[MACE-MPA-0 (machine-learned potential)] Y₃ScSi₆N₈O₆ [Cm] (remark: doubtful: the cell and its end members may not have kept one structure): energy of mixing ΔE_mix (reference states: Y₂Si₃N₄O₃ and Sc₂Si₃N₄O₃, both in space group P4̄21m) = -1.843 meV atom⁻¹